PdNiF4 in P-1 by r²SCAN+U → unit cell volume (6 atoms) 75.90 Å³, volume per atom 12.65 Å³
In3P2As in C222 by r²SCANh → unit cell volume (24 atoms) 634.3 Å³